AlB2 in P6/mmm, at 600 K; r2SCAN; percentage ratio of third-order to harmonic forces under classical thermal sampling 19; four-phonon percentage of the total scattering rate of heat-carrying phonons 12; percent of lattice heat conduction due to interband phonon tunneling 3
YCo2P2 in I4/mmm, tetragonal, biaxial ε_∥ = -2.4%, (100) plane; r2SCAN; lowest zone-centre optic mode frequency (negative when imaginary) 173.3 1/cm
face-centered cubic Co, substitutional In, sublattice concentration 1/27; HSE06 (remark: doubtful: it includes the strain energy of another functional's geometry); substitution energy E_sub 0.81 eV
NbNiRuGa in I-4m2, tetragonal; r2SCAN; L* value 81; a* value -3; CIELAB b* (+ yellow, − blue) 5; C* value in CIELAB color space 6
La3NOSeS in Cm, monoclinic; DD-RSH-CAM; computed electronic band gap 3.20 eV
Sr2Ca2AsBiO in I4mm, tetragonal; PBEsol; m_e* 0.18 m_e
TlPrF4 in Pnma; r2SCAN (remark: 4f levels left out); computed electronic band gap 4.09 eV
K2SrFeO4 in I-4, tetragonal; r2SCAN+U; electron density-of-states effective mass 12 m_e; effective density of states in the conduction band at 300 K 1e+21 cm⁻³; CB1–CB2 separation within the CBM spin channel 0.00 eV; valence-band hole effective mass 11 m_e; DOS effective mass m*_DOS (holes) 16 m_e; valence-band effective DOS at 300 K 1.7e+21 cm⁻³
CdSbAsO6 in P-31c; HSE06; computed electronic band gap 3.75 eV
Rb2UTaO6 in Fm-3m, cubic; r2SCAN+U; occupation n_4p per Rb atom 5.9; VBM-referenced center of mass of the occupied Rb 4p partial DOS -9.13 eV; occupation n_6d per U atom 1.6; VBM-referenced center of mass of the occupied U 6d partial DOS -3.53 eV; occupation n_5f per U atom 2.5; VBM-referenced center of mass of the occupied U 5f partial DOS -1.39 eV
MnRuRhSb in F-43m, cubic, neutral vacant Mn site, Mn-rich regime; r2SCAN; formation energy 0.91 eV
Sr2BiScO6 in P2_1/c, monoclinic, p-type conduction; HSE06 + SOC; thermoelectric power at 600 K and a carrier density of 1e+18 cm⁻³ 850 μV/K; thermoelectric power at 600 K and a carrier density of 1e+19 cm⁻³ 652 μV/K; thermoelectric power at 600 K and a carrier density of 1e+20 cm⁻³ 453 μV/K; thermoelectric power at 600 K and a carrier density of 1e+21 cm⁻³ 257 μV/K
MoMnFeGa in F-43m; r2SCAN; lowest zone-centre optic mode frequency (negative when imaginary) 171.7 1/cm
Cs2SiAs2 in Ibam, orthorhombic, p-type conduction; HSE06 + SOC; thermoelectric power at 300 K and a carrier density of 1e+18 cm⁻³ 476 μV/K; thermoelectric power at 300 K and a carrier density of 1e+19 cm⁻³ 281 μV/K; thermoelectric power at 300 K and a carrier density of 1e+20 cm⁻³ 115 μV/K; thermoelectric power at 300 K and a carrier density of 1e+21 cm⁻³ 41 μV/K
IrTe2 in P-3m1; r2SCAN+rVV10; absorptive part ε_2 of the interband dielectric function averaged from 800 to 2500 nm 22
K3Cr(PO4)2 in C2/m; r2SCAN+U; electron density-of-states effective mass 20 m_e; effective density of states in the conduction band at 300 K 2.2e+21 cm⁻³; CB1–CB2 separation within the CBM spin channel 0.08 eV; valence-band hole effective mass 5.8 m_e; DOS effective mass m*_DOS (holes) 8.4 m_e; valence-band effective DOS at 300 K 6.1e+20 cm⁻³
SbAl2NAs2 in Imm2, orthorhombic; PBEsol; formation energy per atom -0.10 eV atom⁻¹
LaAgO2 in P6_3/mmc, hexagonal, p-type conduction; r2SCAN + SOC; thermoelectric power at 300 K and a carrier density of 1e+18 cm⁻³ 758 μV/K; thermoelectric power at 300 K and a carrier density of 1e+19 cm⁻³ 560 μV/K; thermoelectric power at 300 K and a carrier density of 1e+20 cm⁻³ 362 μV/K; thermoelectric power at 300 K and a carrier density of 1e+21 cm⁻³ 172 μV/K
LaYO3 in Ibca; r2SCAN+U ΔSCF, scaled to measurement; predicted lowest Ce³⁺ 4f → 5d excitation energy 2.34 eV
YPd3S4 in Pm-3n, cubic; r2SCAN; optical dielectric constant (real part, 633 nm) 12; absorptive part ε_2 of the complex permittivity for 633 nm light 14
Sn4Se3S2 in C2/m, monoclinic, tin-119 Mössbauer spectra; r2SCAN+rVV10; site-averaged isomer shift δ_IS (CaSnO3 or SnO2 reference) 3.11 mm/s
WO3 in P2_1/c, monoclinic, interstitial C; DD-RSH-CAM; trap level E_t − E_v (4+/3+) 2.86 eV; trap depth E_c − E_t (4+/3+) 1.13 eV
C52H32N6 in P-1, triclinic, P = 1 GPa; rVV10 (remark: without LO-TO splitting); ω_max(Γ) 3177 1/cm
RbOH·H2O in Cmc21; r2SCAN with HSE06 band edges (remark: only lower bounds); p-type pinning level above the valence band edge 1.90 eV; n-type pinning energy below the conduction band minimum 2.06 eV
Pb6LaO7Cl in C2/m, monoclinic; r2SCAN+rVV10; exfoliation energy 22.1 meV Å⁻²; exfoliation energy per atom 55 meV atom⁻¹; monolayer E_vac − E_VBM 4.62 eV; electron affinity of the monolayer 1.96 eV
orthorhombic AgGaS2, vacant Ag site; r2SCAN with HSE06 band edges; trap level E_t − E_v (0/1-) 0.12 eV; trap depth E_c − E_t (0/1-) 2.26 eV
CrPaF6 in I4/mmm, tetragonal; r2SCAN+U; average Bader charge of Cr 1.68 e; average Bader charge of Pa 2.91 e; average Bader charge of F -0.77 e
Ti4Mn in I4/m, tetragonal; PBEsol; lowest zone-centre optic mode frequency (negative when imaginary) 75.97 1/cm
FePt6Au in I4/mmm; MACE-MPA-0 (machine-learned potential); G_VRH 67.74 GPa; Hill-averaged Young's modulus 184.6 GPa; highest zone-center phonon frequency of the computed cell 190.5 1/cm; Poisson's ratio (Hill) 0.363; v_L (polycrystal) 4.074 km/s; shear sound speed (polycrystalline) 1.891 km/s
Ba2Sr3Ca9 in Immm, orthorhombic; r2SCAN; shortest Ca–Ca distance 3.71 Å; shortest Sr–Sr distance 3.82 Å; nearest-neighbour Sr–Ca distance 3.99 Å; nearest-neighbour Ba–Sr distance 4.01 Å
W3B2 in P4/mbm, tetragonal; r2SCAN; elastic stiffness C11 614 GPa; elastic stiffness C12 200 GPa; elastic stiffness C13 241 GPa; elastic stiffness C33 560 GPa; elastic stiffness C44 228 GPa; elastic stiffness C66 162 GPa
RhNiCd2 in P4/mmm, tetragonal; MACE-MPA-0 (machine-learned potential) (remark: doubtful: it relaxed to a cell whose proportions differ from the given one's by over 8%); G_VRH 33.86 GPa; Hill-averaged Young's modulus 92.41 GPa; elastic stiffness constant C11 169.1 GPa; elastic stiffness constant C12 58.75 GPa; elastic stiffness constant C13 112.1 GPa; elastic stiffness constant C33 121.5 GPa